Calculated properties

trigonal MoAlN2 (P3m1, trigonal); DFT (r2SCAN); unit cell volume (Z = 1): 44.49 Å³
rhombohedral AlB4P5 (R3m, rhombohedral); HISS; volume of the conventional unit cell (hexagonal axes, Z = 3): 390.8 Å³
hexagonal perovskite Ba5Nb4O15; DFT (r2SCAN); unit-cell volume (Z = 1): 345.6 Å³; volume per atom: 14.40 Å³
WNbO4 (P-6m2); r2SCAN+D3(BJ)-ATM; volume of the unit cell (Z = 1): 71.47 Å³